BiVO5P [No. 2] by r2SCAN+U -> ⟨μ_spin(V)⟩ including induced moments 3 μB
Mn2TiGa [P4/mmm] by r2SCAN (remark: metallic, and in good metals electrons carry most of the heat) -> Pugh ratio (K/G) 1.47, speed of longitudinal sound waves 5.45 km/s, vt 3.26 km/s, Debye velocity 3.61 km/s, Debye temperature 450 K, minimum lattice thermal conductivity κ_min 1.2 W/mK
B-vanadium pentoxide [No. 15], evaluated at temperature T = 600 K by r2SCAN -> median free path of the heat carriers 5.3 nm, median group velocity vg of the heat carriers 3.8 km/s, median relaxation time of heat-carrying phonons 1.3 ps
Bi2SrBaO6 [No. 4] by r2SCAN -> rms displacement u_rms of Bi along [100] at T = 298 K 0.072 Å, Bi rms displacement from equilibrium along b, ⟨u_b²⟩^(1/2), at 298 K 0.070 Å, Bi c-axis RMS displacement at 298 K 0.073 Å, rms displacement u_rms of O along [100] at T = 298 K 0.109 Å, O rms displacement from equilibrium along b, ⟨u_b²⟩^(1/2), at 298 K 0.114 Å, O c-axis RMS displacement at 298 K 0.118 Å
yttrium scandate (YScO3) [No. 62] by r2SCAN -> linear thermal expansion coefficient αa at 300 K 7.0 ×10⁻⁶ K⁻¹, αb (300 K) 2.4 ×10⁻⁶ K⁻¹, c-axis CTE at 300 K 12.5 ×10⁻⁶ K⁻¹
ScMgZrAl [F-43m] by r2SCAN -> average Sc Bader charge 1.25 e, average Mg Bader charge 1.30 e, average Zr Bader charge 0.04 e, average Al Bader charge -2.58 e
InPS3 [No. 71] by r2SCAN+SOC (remark: doubtful) -> electron effective mass 0.77 m₀
Pd2AcRbH6 [No. 15] by r2SCAN -> computed band gap Eg 1.20 eV
U2Co2Sn [P4/mbm] by rVV10 (remark: doubtful) -> ΔEf -0.27 eV per atom
BiY4Se2 [No. 63] by r2SCAN+rVV10 -> ΔEf -1.49 eV per atom
La8CO4N3 [No. 166] by r2SCAN -> mean Bader basin volume V_Bader of La 20.5 Å³, mean Bader basin volume V_Bader of C 18.6 Å³, mean Bader basin volume V_Bader of O 14.5 Å³, mean Bader basin volume V_Bader of N 16.3 Å³
CdSrSi [No. 194] by optPBE-vdW -> frequency of the lowest Γ-point optical mode (negative values denote imaginary frequencies) 37.14 cm⁻¹
Bi2Au2Ba [No. 11] by r2SCAN+rVV10 -> electron occupation of the 6p subshell per bismuth atom 3.8, occupied Bi 6p band center relative to the Fermi level -3.03 eV
Mn7SmO12 [No. 204] by r2SCAN+U -> position of the reflectivity dip 620 nm, reflectivity at the dip wavelength 6 %
GaCo2CrC [No. 123] by r2SCAN -> electron occupation of the 4p subshell per gallium atom 2.4, occupied Ga 4p band center relative to the Fermi level -3.89 eV, electron occupation of the 2p subshell per carbon atom 3.4, occupied C 2p band center relative to the Fermi level -5.66 eV
La2MnCuN [P4/mmm] by r2SCAN -> volume 20.7 A^3/atom